Calculated properties

Within r2SCAN+U+rVV10, Tl₃TiCl₆ (P2₁/c, No. 14) is found to have an average electron effective mass of 7.30 m_0. BiSc₃S₂Te₄ (R3m, No. 160) was studied in r2SCAN+D3(BJ)-ATM, where its average electron effective mass equals 0.84 m_0. (NH4)2S5 (P21/c) was studied in r2SCAN+rVV10, where its average electron effective mass equals 1.60 m_0. PdGa₂F₆ (Fm3̄m, No. 225) was studied in GGA-PBEsol, where its average electron effective mass equals 1.37 m_0. Within r2SCAN+rVV10, Ba₃Mg₂Bi₄ (C2/m, No. 12) is found to have an average electron effective mass of 0.71 m_0. C18H15AgN4O4 (P-1) was studied in r2SCAN+rVV10, where its average electron effective mass equals 11.00 m_0. Within r²SCAN, half-Heusler ZrPtSn is found to have an average electron effective mass of 0.86 m_0. Within r²SCAN, Ra₃Co₂H₁₂ (P3̄m1, No. 164) is found to have an average electron effective mass of 1.50 m_0. Ga₃SiCN₃ (Pmn2₁, No. 31) was studied in r2SCAN+rVV10, where its average electron effective mass equals 0.28 m_0. Within r²SCAN, ordered Mg₂Si₀.₂₅Ge₀.₇₅ (Pm3̄m, No. 221) is found to have an average electron effective mass of 0.24 m_0. Within r²SCAN, Ca₄CdO₅ (I4/m, No. 87) is found to have an average electron effective mass of 0.43 m_0. C₂₂H₃₈O₆ (P1, No. 1) was studied in r2SCAN+rVV10, where its average electron effective mass equals 5.10 m_0.